Computed values

[DFT (r2SCAN)] MoPt2Re (Pmm2): volume of the conventional unit cell (Z = 1) = 59.76 Å³
[MACE-MPA-0 (machine-learned potential)] Na2Ga2Si3GeO12 (P1): volume of the conventional unit cell = 223.5 Å³, number of formula units Z = 1
[DFT (r2SCAN)] F4Hg2Pu (C2/m): volume of the conventional unit cell = 361.3 Å³, number of atoms in the cell = 14
[DFT (PBEsol)] ScGaN2 (Pmc21): volume of the conventional unit cell = 101.2 Å³, number of formula units Z = 2
[PBE+U] CaCo3F12K4 (P-1): volume of the conventional unit cell = 317.0 Å³, number of formula units Z = 1, volume per atom = 15.85 Å³
[HSE06+D3] BrGaI2 (Cm): volume of the conventional unit cell = 325.8 Å³, number of formula units Z = 2
[PET-OMAD-S (machine-learned potential)] CuGa4Ni5 (P4/mmm): volume of the conventional unit cell = 116.7 Å³, number of formula units Z = 1
[r²SCAN+SOC] CHf2N2Zr (P3m1): volume of the conventional unit cell = 72.53 Å³, number of atoms in the cell = 6
[DFT (r2SCAN)] LuRh (Pm-3m): volume of the conventional unit cell = 37.02 Å³, number of atoms in the cell = 2
[PET-OMat-S (machine-learned potential)] CuNiPb2 (P-3m1): volume of the conventional unit cell = 80.37 Å³, number of atoms in the cell = 4
[BLYP] cadmium dichloride (R-3m) (remark: it relaxed far from the starting structure): volume of the conventional unit cell (hexagonal axes) = 440.8 Å³, number of formula units Z = 3
[DFT (r2SCAN)] Au2Th (P6/mmm): volume of the conventional unit cell (3 atoms) = 68.23 Å³, volume per atom = 22.74 Å³